Calculated properties

crystal; space group; functional; result
LiSnAs; P63mc; PBEsol; "unit cell volume 129.9 Å³; number of formula units Z 2"
BaSr3Bi2In2S10; Cm; r²SCAN; "unit cell volume 936.2 Å³; number of formula units Z 2"
Nb2Co5NiAl4; I4/mmm; HSE12s; unit cell volume (Z = 2) 286.7 Å³
Ca7Ag4Si4; Immm; r²SCAN; unit cell volume (Z = 2) 737.1 Å³
Ga3InAs2Sb2; Pmm2; r²SCAN; "unit cell volume 217.6 Å³; number of atoms in the cell 8"
SrPdAg3; P21/m; r²SCAN; "unit cell volume (10 atoms) 211.7 Å³; volume per atom 21.17 Å³"
Ag3InGa2O6; C2/m; LDA; unit cell volume (Z = 2) 298.1 Å³
Sn3CdS4; Pm-3m; r²SCAN; "unit cell volume 187.3 Å³; number of formula units Z 1"
MnAuZn3; Cmcm; r²SCAN; unit cell volume (20 atoms) 297.2 Å³
BaAu2; P6/mmm; r²SCAN; "unit cell volume 85.14 Å³; number of formula units Z 1; volume per atom 28.38 Å³"
Au4SnSb; P4mm; HISS; "unit cell volume 123.8 Å³; number of atoms in the cell 6"
Fe4Au; I4/m; r²SCAN; unit cell volume (10 atoms) 131.0 Å³
ScInO3; P63/mmc; MACE-MPA-0+D3(BJ) (machine-learned potential); "unit cell volume 131.5 Å³; number of atoms in the cell 10"
LiAu3O2; Ibam; HSE06; unit cell volume (24 atoms) 351.4 Å³
BaCu2O2; I41/amd; r²SCAN; "unit cell volume (20 atoms) 329.8 Å³; volume per atom 16.49 Å³"
Zr4Co7Ge6; Im-3m; MACE-MPA-0 (machine-learned potential); "unit cell volume 496.3 Å³; number of atoms in the cell 34"
InScAl2N4; R-3m; PET-MAD-S 1.6 (machine-learned potential); "unit cell volume (hexagonal axes) 241.7 Å³; number of atoms in the cell 24"
Li2PdO2; Immm; r²SCAN+rVV10; "unit cell volume (Z = 2) 101.8 Å³; volume per atom 10.18 Å³"
Gd2Si2O7; C2/m; r²SCAN; "unit cell volume 296.1 Å³; number of formula units Z 2"
Ti4NiBi2; I4/mcm; PET-OMat-S (machine-learned potential); "unit cell volume 546.4 Å³; number of atoms in the cell 28"
HfNb2Fe3Ga6; Immm; PBE; unit cell volume (48 atoms) 724.8 Å³
Zr2AgCd; P4/mmm; r²SCAN; unit cell volume (Z = 1) 82.11 Å³
VCr2W3Pt6; C2/m; PBEsol; "unit cell volume 345.4 Å³; number of atoms in the cell 24"
chalcopyrite CdSnP2; I-42d; PET-OMat-S (machine-learned potential); "unit cell volume 419.4 Å³; number of atoms in the cell 16; volume per atom 26.21 Å³"
Pd15PtBi4; P4/mmm; r²SCAN; unit cell volume (20 atoms) 335.6 Å³
CrAlSi; P4/mmm; r²SCAN; "unit cell volume 153.5 Å³; number of atoms in the cell 12; volume per atom 12.79 Å³"
ScIn2GaN4; C2/m; r²SCAN; "unit cell volume 184.8 Å³; number of formula units Z 2"
Ti2VB6; P6/mmm; LDA; "unit cell volume 71.70 Å³; number of formula units Z 1"
Na2MgGeTe4; I-42m; PBEsol; unit cell volume (Z = 2) 456.3 Å³
InAl4P2As3; Imm2; r²SCAN; "unit cell volume 456.1 Å³; number of atoms in the cell 20"
ScNi4Pb; Cmmm; r²SCAN; unit cell volume (Z = 2) 177.2 Å³
GeSnO4; Pmmm; rigid-ion Morse (force field); "unit cell volume 128.3 Å³; number of atoms in the cell 12; volume per atom 10.69 Å³"